Calculated properties

With optB88-vdW, we obtain for an ultrathin sheet of hexagonal graphite (carbon) (4 layers) a cleavage energy Ecl of 0.5 J/m². With PBE+D3(BJ), we obtain for an ultrathin sheet of HfTaSe4 (P2/m, no. 10) (2 layers) a cleavage energy Ecl of 0.6 J/m². With PBEsol+D3(BJ), we obtain for a sheet of 2H-SnS2 (P-3m1) (4 layers) a cleavage energy Ecl of 0.5 J/m². With rev-vdW-DF2, we obtain for an ultrathin sheet of TaSnS4 (P2/m, no. 10) (2 layers) a cleavage energy Ecl of 0.3 J/m². With PBE+D3(BJ), we obtain for an ultrathin sheet of MoSeTe (P3m1, no. 156) (1 layer) a cleavage energy Ecl of 0.6 J/m². With optB88-vdW, we obtain for an ultrathin sheet of PtSSe (P21/m, no. 11) (1 layer) a cleavage energy Ecl of 0.4 J/m². Calculations on an ultrathin sheet of CrSBr (chromium sulfur bromide) (Pmmn, no. 59) (2 layers) with LDA yield a cleavage energy Ecl of 0.2 J/m². Calculations on an ultrathin sheet of TaPbPCl (P3m1, no. 156) (3 layers) with PBE+D3(BJ) yield a cleavage energy Ecl of 0.4 J/m². With PET-MAD-S 1.6+D3(BJ) (machine-learned potential), we obtain for an ultrathin sheet of In4Te2SeS (Pm, no. 6) (2 layers) a cleavage energy Ecl of 0.3 J/m². Calculations on a sheet of PbGeBr2I2 (P2/m) (1 layer) with rVV10 yield a cleavage energy Ecl of 0.3 J/m². Calculations on an ultrathin sheet of BiSbSeTe2 (R3m, no. 160) (2 layers) with PBE+D3(BJ) yield a cleavage energy Ecl of 0.5 J/m². With r²SCAN+D3(BJ), we obtain for a sheet of 1T-TiSe2 (P-3m1) (3 layers) a cleavage energy Ecl of 0.4 J/m².